First-principles data

Calculations on a neutral B vacancy in RbBe2(BO3)F2 (space group R-3c) (B-rich) with DFT (r2SCAN) yield a formation energy before relaxation of 12.20 eV and a total magnetic moment change ΔM of 1 μB.
With HSEsol, we obtain for Rb3HgI5 (space group I4/mcm) a magnetic moment per atom of 0.0 μB/atom.